Computed values

## boron nitride [P6₃/mmc], nitrogen vacancy
r2SCAN+rVV10 with HSE06 band edges results
remark: The perfect crystal gains by a distortion that a defect or a carrier set off in another calculation, so it is probably unstable at 0 K, and these numbers are for the undistorted form; From another starting structure this defect rearranged the whole cell, so a lower form exists, its energies are upper limits, and its levels may be wrong
ZPL energy for hole capture by the 0 charge state: 2.82 eV
structural relaxation energy after a defect of charge 0 captures a hole: 0.57 eV
mean phonon energy ħω for hole capture at q = 0: 113 meV
HR factor S, lower limit (h⁺ capture, charge state 0): 5.0
classical activation energy for non-radiative capture of a hole by the defect with charge 0: 2.23 eV
emission peak energy for radiative hole capture in charge state 0: 2.25 eV

## La2InTe [R-3m], (10-11) surface
r2SCAN results
surface energy γ: 0.76 J/m2

## GaZr₄S₈ [R3̄m]
r2SCAN+rVV10 results
avg. Im ε_inter for λ from 800 to 2500 nm: 4.3

## Ca₃TiTa₃N₈ [R3̄m]
r2SCAN results
DOS at the Fermi level: 0.15 per eV per atom

## ethylenediammonium tetrachlorocadmate [P2₁/c]
r2SCAN+rVV10 results
per-axis rms displacement of N atoms from equilibrium at 0 K: 0.076 Å
per-axis rms displacement of H atoms from equilibrium at 0 K: 0.147 Å
per-axis rms displacement of Cd atoms from equilibrium at 0 K: 0.045 Å
per-axis rms displacement of C atoms from equilibrium at 0 K: 0.077 Å
per-axis rms displacement of Cl atoms from equilibrium at 0 K: 0.067 Å

## BaRuZn2In [P4/mmm]
r2SCAN results
Ba 5d partial density of states at the Fermi level per eV per Ba atom: 0.37
Ru 4d partial density of states at the Fermi level per eV per Ru atom: 0.48
Zn 3d partial density of states at the Fermi level per eV per Zn atom: 0.010
In 5s partial density of states at the Fermi level per eV per In atom: 0.016
In 5p partial density of states at the Fermi level per eV per In atom: 0.52

## MnSeS [P3̄m1], (4,4) superlattice
HSE06 results
net spin moment: 1.00 μB/atom

## Pt₃Rh [Pm3̄m]
PET-OMat-S (machine-learned potential) results
lowest Γ-point phonon frequency excluding acoustic modes (imaginary reported as negative): 117.5 cm-1

## ZrSi2O6 [C2/c], electrons
HSE06 + spin-orbit coupling results
remark: The electrons are so heavy that they may hop rather than move in bands, which the calculation assumes
Seebeck coefficient (1e+18 cm⁻³ doping, 900 K): -842 μV/K
Seebeck coefficient (1e+19 cm⁻³ doping, 900 K): -644 μV/K
Seebeck coefficient (1e+20 cm⁻³ doping, 900 K): -446 μV/K
Seebeck coefficient (1e+21 cm⁻³ doping, 900 K): -246 μV/K

## ErPdSn [Pnma]
r2SCAN results
C44: 40.2 GPa
C55: 42.9 GPa
C66: 37.7 GPa

## CrWB8 [Pmn21], at 12 GPa
r2SCAN results
V/N: 7.7 A^3/atom

## HfCrFeAl [F-43m]
r2SCAN results
energy above hull (E_hull): 84 meV/atom
E_coh per atom: 4.74 eV per atom
ρ_calc: 8.84 g/cm3
energy of formation including the spin-orbit interaction: -0.220 eV per atom

## Nb2Rh6B [Fm-3m]
r2SCAN results
mean Nb Bader volume: 12.7 Å3
mean Rh Bader volume: 15.5 Å3
mean B Bader volume: 5.3 Å3

## CrNb2O6 [C2/c]
r2SCAN+U results
net spin moment: 0.00 μB/atom

## P63/mmc Co(10-10) on Pnma ZrPtGe(100)
r2SCAN+rVV10 results
work of separation (WoS): 3.92 J/m2
minimum interfacial distance: 2.46 Å
V_CPD: 1.19 eV

## HoWO₄Cl [C2/m]
r2SCAN results
remark: 4f moments left out
net spin moment: 0.00 μB/atom

## Sr₃Sn₄Bi [I4/mcm]
r2SCAN results
EF-referenced center of mass of the occupied Bi 6p partial DOS: -1.18 eV

## Ti₅Pt₃ [Im3̄m]
HSE12 results
density of states within about 0.2 eV of the Fermi energy: 0.555 states/eV per atom

## CaY₃Al₈ [R3m]
r2SCAN results
V/N: 20.4 A^3/atom

## Cd₂HgZnS₄ [Pm], (001) biaxial strain, ε∥ = +3%, ε⊥ = 0
r2SCAN results
hole eff. mass (directional harmonic avg.): 0.366 m0
E_strain: 17.11 meV/atom
mean in-plane stress σ∥ (positive = tensile): 3.750 GPa

## Rh₂ZnSi [Fm3̄m]
r2SCAN results
unscreened intraband plasma energy: 5.23 eV
lowest plasmon energy ħω_pl: 19.99 eV
percentage of solar radiation absorbed by an opaque slab: 48 %
luminous transmittance T_lum for a 10 nm thin film: 30 %
avg. Im ε_inter for λ from 800 to 2500 nm: 17

## KEu2I5 [P21/c]
r2SCAN+rVV10 results
Eu-projected spin moment magnitude from a calculation with spin-orbit coupling: 6.92 μ_B
net spin magnetic moment including spin–orbit interaction: 13.96 μB per formula unit

## WMoRuRh [Pmmm], 99Ru Mössbauer spectroscopy
r2SCAN results
isomer shift (IS) at the Ru site relative to Ru metal: 0.03 mm/s
nuclear quadrupole coupling constant of ruthenium: 0.09 mm/s
EFG Vzz (Ru): 1.11 ×10²¹ V/m²
quadrupole asymmetry parameter for ruthenium: 0.70

## Sr2NiAsN [P4/mmm]
r2SCAN results
Sr 4d partial density of states at the Fermi level per eV per Sr atom: 0.098
Ni 3d partial density of states at the Fermi level per eV per Ni atom: 0.63
As 4s partial density of states at the Fermi level per eV per As atom: 0.011
As 4p partial density of states at the Fermi level per eV per As atom: 0.41
N 2p partial density of states at the Fermi level per eV per N atom: 0.37

## MgRhPt₆ [P4/mmm]
r2SCAN results
calculated Eg^SOC: 0.00 eV

## SrRuIr₂Ga₄ [R3̄m]
r2SCAN results
ε2^inter(0.5 eV): 14
ε2^inter(0.75 eV): 23
ε2^inter(1 eV): 28
ε2^inter(1.25 eV): 23
ε2^inter(1.5 eV): 22
ε2^inter(2 eV): 17

## MgVS₂ [C2/m]
HSE06 results
E_form: -1.56 eV per atom

## AlWO₄ [C2/m], absolute temperature 300 K
r2SCAN+U results
median speed of heat-carrying phonons along the highest-κ direction: 3.4 km s⁻¹
median phonon scattering time for heat-carrying modes in the direction of best heat conduction: 15 ps

## MgAlSiP₃ [C222]
GW (G0W0 from r2SCAN) results
calculated E_gap: 2.26 eV

## SrCu₂O₃ [Cmmm]
r2SCAN results
vibrational contribution to the free energy at 50 K: 53 meV/atom
vibrational contribution to the free energy at 100 K: 51 meV/atom
vibrational contribution to the free energy at 200 K: 40 meV/atom
vibrational contribution to the free energy at 298 K: 19 meV/atom
vibrational contribution to the free energy at 600 K: -81 meV/atom
vibrational contribution to the free energy at 1000 K: -272 meV/atom

## (112) ordered Zr₀.₇₅Ti₀.₂₅O₂ surface [I4̄2m], terminated by 2 O over O, from the bulk band edges
r2SCAN results
surface ionization energy: 7.54 eV

## tetragonal molybdenum disilicide
r2SCAN results
mean αL (1000 K): 7.9 ×10⁻⁶ K⁻¹
mean αL (1300 K): 7.9 ×10⁻⁶ K⁻¹